Computed values

DFT-r2SCAN predicts that tetragonal La₃MnN₅ in I4/mcm, No. 140 has a density of 6.81 g/cm^3, a formation energy with respect to competing phases of -2 meV per atom, a cohesive energy per atom of 5.57 eV/atom and a total density of states (TDOS) at E_F of 0.36 per eV per atom.
HSE06+BSE gives scheelite-type barium tungstate ([001], [110] shear strain component = +4.5%) an E_b^exc of the direct-exciton ground state of 2.067 eV, an energy of the first bright exciton of 4.645 eV and a RI at 589 nm (incl. excitons) of 1.920. In experiments on unstrained BaWO4 (tetragonal, I41/a), the refractive index is 1.84 (at 1064 nm).
DFT-r2SCAN predicts that a (110) slab of triclinic Bi₄O₇ in P-1, No. 2 (Bi termination above O) has a direction-averaged surface stress (tensile positive) of 0.1 N/m.
DFT-r2SCAN predicts that triclinic K₈MnGa₇O₁₆(OH)₄ in P1, No. 1 has an E_form of -1.8 eV/atom.
DFT-r2SCAN gives hexagonal Zr₄GaPN₂ in P-6m2, No. 187 an average interband ε₂ between 800 and 2500 nm of 36.
DFT-r2SCAN gives Ti8FeAu3 in P4/mmm a ⟨q_Bader⟩(Ti) of 0.76 e, a ⟨q_Bader⟩(Fe) of -1.53 e and a ⟨q_Bader⟩(Au) of -1.31 e.
DFT-r2SCAN gives hexagonal LaZnIn in P6₃mc, No. 186 a mean atomic volume of 26 A^3/atom.
DFT-PBEsol gives orthorhombic BaPd₂In in Pmmn, No. 59 a resistivity of a square wire of width 8 nm at 300 K of 20.6 uOhm cm.
r2SCAN+rVV10 with HSE06 band edges gives Nb_Mo in hexagonal WMoSe₄ in P-6m2, No. 187 an acceptor ionization energy (-1/0) of 0.09 eV and a charge-state transition level (-1/0) under the CBM of 1.33 eV.
DFT-r2SCAN predicts that hexagonal Nb₂Fe₃Zn in P6₃/mmc, No. 194 has a stiffness coefficient c11 of 307 GPa, a stiffness coefficient c12 of 99.4 GPa, a stiffness coefficient c13 of 90.6 GPa, a stiffness coefficient c33 of 327 GPa and a stiffness coefficient c44 of 44.1 GPa.
OFR2 predicts that HgCr2S4 in Fd-3m has a magnetic moment per atom of 0.9 μ_B/atom. As measured, HgCr2S4 (Fd-3m) has a saturation moment per atom of 0.757 μB (spinel, 4 K).
r2SCAN+U gives orthorhombic SmVO₃ in Pnma, No. 62 a root-mean-square displacement of oxygen atoms along a at 298 K of 0.073 Å, a root-mean-square displacement of oxygen atoms along b at 298 K of 0.074 Å and a u_rms of O along c at 298 K of 0.075 Å.
DFT-HSE06 predicts that trigonal BaTlBi in P3m1, No. 156 has a calculated lowest direct bandgap of 1.04 eV.
DFT-HSE06 gives tetragonal GaInPAs in I-4m2, No. 119 a density of 4.960 g/cm^3, a ⟨d_NN⟩ of 2.470 Å, a lattice parameter a of 8.192 Å and a lattice constant c of 11.59 Å.
DFT-r2SCAN gives YAuO3 in P21/m an Y RMS displacement per axis at 298 K of 0.067 Å, an Au RMS displacement per axis at 298 K of 0.063 Å and an O RMS displacement per axis at 298 K of 0.079 Å.
DFT-r2SCAN predicts that La3GaO in P4/mmm has an E_form of -1.4 eV/atom.
r2SCAN+rVV10 with HSE06 band edges gives an orthorhombic strontium stannate (001)/cubic boron phosphide (110) junction a VBO (film − the substrate) of -3.35 eV and a CBO (film − the substrate) of -1.73 eV.
DFT-r2SCAN predicts that tetragonal Sc₃Fe₂Zn in P4/mmm, No. 123 has a mean Fe spin moment together with the spin it induces in its surroundings of 1.54 μ_B.
DFT-r2SCAN predicts that In2AlN3 in P-3m1 (+2.4% biaxial strain in the (0001) plane) has a mean atomic volume of 12 A^3/atom.
r2SCAN+rVV10 predicts that monoclinic ZrTeSeS in P2₁/m, No. 11 has a density of states at the Fermi level with spin-orbit coupling of 0.05 per eV per atom.
r2SCAN + spin-orbit coupling gives hexagonal YbCdSn in P-62m, No. 189 (remark: The undoped crystal's own electrons and holes change the coefficient by 10 μV/K or more up to 10²¹ per cm³ at 300 K, up to 10²¹ at 600 K and up to 10²¹ at 900 K, and the second set's often at heavier doping and lower temperature too. Those values, of which some even have their sign reversed, hang on the overlap, and on giving electrons and holes the same relaxation time. r2SCAN can close a real gap) an intrinsic conductivity normalised by the relaxation time τ at 300 K of 19 ×10¹⁸ per Ω m s, an intrinsic conductivity normalised by the relaxation time τ at 600 K of 60 ×10¹⁸ per Ω m s and an intrinsic conductivity normalised by the relaxation time τ at 900 K of 97 ×10¹⁸ per Ω m s.
DFT-r2SCAN gives La2B5 in C2/c a mean atomic volume of 14 A^3/atom.
DFT-r2SCAN gives orthorhombic LaV₂Ag in Cmmm, No. 65 a calculated VBM–CBM gap of 0.0 eV.
DFT-PBEsol predicts that cubic H₈N₂ClF in F-43m, No. 216 (P = 5 GPa) has an electron effective mass m* of 0.43 m_e.
PET-OMat-S (machine-learned potential) gives tetragonal Co₅Ni in P4/mmm, No. 123 a lowest Γ-point phonon frequency excluding acoustic modes (imaginary reported as negative) of 112.0 cm⁻¹.
r2SCAN+rVV10 with HSE06 band edges gives Sb_Se in monoclinic antimony selenide in C2/m, No. 12 (4i site at (0.47, 0, 0.71), under the growth conditions most favorable for the defect) a midgap formation energy of 0.52 eV.
DFT-HSE06 predicts that a nearest-neighbor Al_Si–Al_Si pair in hafnon (hafnium silicate) has an E_bind ((Al_Si-Al_Si) (q = 0) from Al_Si (q = 0) + Al_Si (q = 0), isolated defects minus complex) of 0.85 eV and an E_bind ((Al_Si-Al_Si) (q = -2) from Al_Si (q = -1) + Al_Si (q = -1), isolated defects minus complex) of -0.25 eV.
r2SCAN+rVV10 with HSE06 band edges gives a rhombohedral antimony triiodide (0001)/hexagonal molybdenum ditelluride (0001) junction a VBO (film − the substrate) of -1.00 eV and a CBO (film − the substrate) of -0.0240 eV.
DFT-r2SCAN gives tetragonal AgMg₂GaSe₄ in I-42m, No. 121 a phononic thermal conductivity κ_ph parallel to the crystallographic a axis at 300 K from the BTE at the r2SCAN level of 2.55 W m-1 K-1, a b-axis κ_l at T = 300 K obtained by solving the BTE with the r²SCAN functional of 2.55 W m-1 K-1, a κ_L along c at 300 K (r2SCAN-BTE) of 2.44 W m-1 K-1, a r2SCAN BTE mean free path Λ_50 at 50% thermal conductivity accumulation at 300 K of 67.4 nm, a Tr(κ_L)/3 of the isotopically pure material at 300 K (BTE, r2SCAN functional) of 2.56 W m-1 K-1 and a r2SCAN four-phonon scattering fraction for heat-carrying modes at 300 K of 24.3 %.
DFT-r2SCAN gives TbNiAl in P-62m a Fermi-level DOS projected onto Tb 5d orbitals (per eV per Tb atom) of 0.80, a Fermi-level DOS projected onto Ni 3d orbitals (per eV per Ni atom) of 0.48 and a Fermi-level DOS projected onto Al 3p orbitals (per eV per Al atom) of 0.63.
DFT-r2SCAN predicts that tetragonal Nb₂Fe₆B in I4/mmm, No. 139 has a number of 4d electrons per niobium atom in filled states of 4.4, an occupied Nb 4d band centre relative to E_F of -2.56 eV, a number of 3d electrons per iron atom in filled states of 6.8, an occupied Fe 3d band centre relative to E_F of -2.36 eV, a number of 2p electrons per boron atom in filled states of 2.8 and an occupied B 2p band centre relative to E_F of -4.35 eV.
HSE06 + spin-orbit coupling predicts that 3R-molybdenum diselenide has a 900 K intrinsic carrier concentration of 3.3e+16 cm^-3.